Computed values

Within r²SCAN+rVV10 and r²SCAN, InSeS (space group P21/c) is found to have a strongest IR peak position of 257 cm⁻¹, a maximum IR mode intensity of 334 km/mol, a total intensity of the IR-active modes of 902 km/mol and a maximum polar-mode LO frequency ωLO of 325 cm⁻¹.

GeSiAsP (space group P3m1) was studied in r²SCAN+rVV10 and r²SCAN, where its strongest IR peak position equals 453 cm⁻¹, its maximum IR mode intensity equals 442 km/mol, its total intensity of the IR-active modes equals 556 km/mol and its maximum polar-mode LO frequency ωLO equals 473 cm⁻¹.

K2Pt (space group Fm-3m) was studied in DFT (r2SCAN), where its strongest IR peak position equals 95 cm⁻¹, its maximum IR mode intensity equals 178 km/mol, its total intensity of the IR-active modes equals 178 km/mol and its maximum polar-mode LO frequency ωLO equals 122 cm⁻¹.

Within DFT (r2SCAN), Li2SrSnS4 (space group I-42m) is found to have a strongest IR peak position of 350 cm⁻¹, a maximum IR mode intensity of 1766 km/mol, a total intensity of the IR-active modes of 2922 km/mol and a maximum polar-mode LO frequency ωLO of 425 cm⁻¹.

Within DFT (r2SCAN), InAlN2 (space group Pmc21) is found to have a strongest IR peak position of 541 cm⁻¹, a maximum IR mode intensity of 795 km/mol, a total intensity of the IR-active modes of 4013 km/mol and a maximum polar-mode LO frequency ωLO of 804 cm⁻¹.

Mg2CdZnSe4 (space group I-42m) was studied in r²SCAN+rVV10 and r²SCAN, where its strongest IR peak position equals 283 cm⁻¹, its maximum IR mode intensity equals 715 km/mol, its total intensity of the IR-active modes equals 1787 km/mol and its maximum polar-mode LO frequency ωLO equals 334 cm⁻¹.

Within DFT (r2SCAN), niobium dioxide (space group P21/c) is found to have a strongest IR peak position of 570 cm⁻¹, a maximum IR mode intensity of 1148 km/mol, a total intensity of the IR-active modes of 4440 km/mol and a maximum polar-mode LO frequency ωLO of 745 cm⁻¹.

CuAl3P2Se2 (space group P-4m2) was studied in DFT (r2SCAN), where its strongest IR peak position equals 430 cm⁻¹, its maximum IR mode intensity equals 1542 km/mol, its total intensity of the IR-active modes equals 2959 km/mol and its maximum polar-mode LO frequency ωLO equals 485 cm⁻¹.

SrZrSiO5 (space group C2/c) was studied in DFT (r2SCAN), where its strongest IR peak position equals 524 cm⁻¹, its maximum IR mode intensity equals 1218 km/mol, its total intensity of the IR-active modes equals 8374 km/mol and its maximum polar-mode LO frequency ωLO equals 978 cm⁻¹.

Within r²SCAN+rVV10 and r²SCAN, Zn2SiTe4 (space group I-42m) is found to have a strongest IR peak position of 356 cm⁻¹, a maximum IR mode intensity of 437 km/mol, a total intensity of the IR-active modes of 1225 km/mol and a maximum polar-mode LO frequency ωLO of 366 cm⁻¹.

Within r²SCAN+rVV10 and r²SCAN, Sr3BiP (space group Pnma) is found to have a strongest IR peak position of 230 cm⁻¹, a maximum IR mode intensity of 420 km/mol, a total intensity of the IR-active modes of 1730 km/mol and a maximum polar-mode LO frequency ωLO of 281 cm⁻¹.

Mn3Cr3O8 (space group C2/m) was studied in r²SCAN+U and HSE06, where its strongest IR peak position equals 465 cm⁻¹, its maximum IR mode intensity equals 1913 km/mol, its total intensity of the IR-active modes equals 9062 km/mol and its maximum polar-mode LO frequency ωLO equals 710 cm⁻¹.

Ag2Ga2Se3S (space group C2) was studied in DFT (r2SCAN), where its strongest IR peak position equals 338 cm⁻¹, its maximum IR mode intensity equals 408 km/mol, its total intensity of the IR-active modes equals 1605 km/mol and its maximum polar-mode LO frequency ωLO equals 362 cm⁻¹.

Within DFT (r2SCAN), Sr3Al3Ge2SbO14 (space group P321) is found to have a strongest IR peak position of 708 cm⁻¹, a maximum IR mode intensity of 2243 km/mol, a total intensity of the IR-active modes of 13922 km/mol and a maximum polar-mode LO frequency ωLO of 886 cm⁻¹.